First-principles data

amorphous B18Cr20Fe62 / r2SCAN (remark: a learned potential made the glass) / S_vib at room temperature 3.05 k_B per atom / E_ZPE 47.2 meV atom⁻¹
amorphous Sb35Ag15Se50 / r2SCAN+rVV10 (remark: a learned potential made the glass) / S_vib at room temperature 5.60 k_B per atom / E_ZPE 20.4 meV atom⁻¹
amorphous N23Ta77 / r2SCAN (remark: a learned potential made the glass; some cells are partly ordered) / S_vib at room temperature 3.85 k_B per atom / E_ZPE 41.4 meV atom⁻¹
amorphous As37S39Se24 / r2SCAN+rVV10 (remark: a learned potential made the glass) / S_vib at room temperature 4.46 k_B per atom / E_ZPE 33.2 meV atom⁻¹
amorphous SiBOxNy (Si:B = 61:39, O:N = 68:32) / r2SCAN+rVV10 (remark: a learned potential made the glass) / S_vib at room temperature 1.43 k_B per atom / E_ZPE 117 meV atom⁻¹
amorphous Al28Si21Zr51 / r2SCAN (remark: a learned potential made the glass) / S_vib at room temperature 3.51 k_B per atom / E_ZPE 38.8 meV atom⁻¹
amorphous N0.55Si0.45 (2.443 g/cc) / r2SCAN+rVV10 (remark: a learned potential made the glass) / S_vib at room temperature 1.31 k_B per atom / E_ZPE 104 meV atom⁻¹
amorphous Sn0.66Zn0.34O1.66 / r2SCAN+rVV10 (remark: a learned potential made the glass) / S_vib at room temperature 2.48 k_B per atom / E_ZPE 65.8 meV atom⁻¹